Computed values

| crystal | symmetry | functional | remark | result |
|---|---|---|---|---|
| Ag5Li4 | I4/mmm | GGA-PBEsol | - | cell volume (Z = 2) 308.3 Å³ |
| CoNi₃ | R3̄m | r2SCAN meta-GGA | - | unit-cell volume (hexagonal axes, 12 atoms) 126.6 Å³ |
| Lu₅Se₄P | I4/mmm | SOGGA11 | - | cell volume (Z = 2) 448.4 Å³ |
| Be₂ZrF₈ | I4̄ | r2SCAN meta-GGA | - | volume of the unit cell (22 atoms) 227.7 Å³; volume per atom 10.35 Å³ |
| LiBa₂O₆Br | Fm3̄m | DFT-LDA | - | unit-cell volume 500.4 Å³; number of atoms in the cell 40 |
| InGaAl₂B₂Sb₆ | Cm | GGA-PBEsol | - | conventional cell volume 624.7 Å³; number of atoms in the cell 24 |
| Pt₂STe | R3m | PBE+D3(BJ) | - | unit cell volume (hexagonal axes) 234.6 Å³; number of formula units Z 3 |
| Sr₃(BO₃)As | P6₃/mmc | r2SCAN meta-GGA | - | unit cell volume 314.1 Å³; number of atoms in the cell 16 |
| AuPd₄Sb | R3̄m | GGA-PBEsol | - | unit-cell volume (hexagonal axes, Z = 3) 335.3 Å³; volume per atom 18.63 Å³ |
| WNi₂ | Immm | r2SCAN meta-GGA | - | cell volume V (6 atoms) 72.65 Å³ |
| SnO₂ | P6₂22 | GGA-PBEsol | - | unit cell volume (9 atoms) 204.3 Å³; volume per atom 22.70 Å³ |
| (NH₄)₃(HSO₄)(SO₄) | C2 | r²SCAN+rVV10 | - | unit cell volume 880.9 Å³; number of atoms in the cell 104 |
| Fe₂CoNi₂ | R3̄m | MEAM (force field) | - | unit cell volume (hexagonal axes) 170.2 Å³; number of formula units Z 3 |
| MnCoPtGa | F4̄3m | PET-OMat-S (machine-learned potential) | - | volume of the conventional unit cell (Z = 4) 216.5 Å³ |
| SbH3 | Ama2 | rev-vdW-DF2 | doubtful | volume of the conventional unit cell (Z = 4) 293.0 Å³; volume per atom 18.31 Å³ |
| CsLuS₂ | P6₃/mmc | HSE06 hybrid DFT | - | volume of the unit cell 223.7 Å³; number of formula units Z 2 |
| K₂TiF₆ | P3̄m1 | r2SCAN meta-GGA | - | unit cell volume 129.0 Å³; number of atoms in the cell 9 |
| C24H22Cl2N4O6 | P-1 | r²SCAN+rVV10 | - | unit cell volume (Z = 1) 546.9 Å³ |
| Cs2Zn3TeS3 | C2/m | r²SCAN+rVV10 | - | volume of the unit cell 983.2 Å³; number of atoms in the cell 36 |
| SrSc₂Se₄ | Fd3̄m | GGA-PBEsol | - | unit-cell volume (56 atoms) 1574 Å³; volume per atom 28.11 Å³ |
| YLuV₂Se₈ | I4̄ | PET-MAD-S 1.6 (machine-learned potential) | - | volume of the unit cell 591.4 Å³; number of formula units Z 2; volume per atom 24.64 Å³ |
| Bi₃TeS₂ | P3̄m1 | r²SCAN+rVV10 | - | unit-cell volume (Z = 2) 360.6 Å³; volume per atom 30.05 Å³ |
| In16O17 | Cm | r2SCAN meta-GGA | - | unit cell volume 1188 Å³; number of atoms in the cell 66 |
| Au₃Sn₂In | P6̄m2 | GGA-PBEsol | - | volume of the unit cell (Z = 1) 130.9 Å³ |